Computed values

crystal & space group & method & result \\
\hline
TiNb$_{14}$Al & P4/mmm & DFT (r2SCAN) & Al quadrupolar coupling magnitude 0.415 MHz; highest Al NQR frequency 0.125 MHz \\
Hf6CuSb2 & P-62m & DFT (r2SCAN) & Sb quadrupolar coupling magnitude 11.4 MHz; highest Sb NQR frequency 3.41 MHz \\
Ca$_{2}$Ni$_{3}$Zn$_{2}$ & C2/m & DFT (r2SCAN) & Zn quadrupolar coupling magnitude 14.6 MHz; highest Zn NQR frequency 3.96 MHz \\
La$_{2}$Pd$_{4}$CuAl$_{3}$ & P$\bar{4}$m2 & DFT (r2SCAN) & Cu quadrupolar coupling magnitude 10.2 MHz; highest Cu NQR frequency 5.12 MHz \\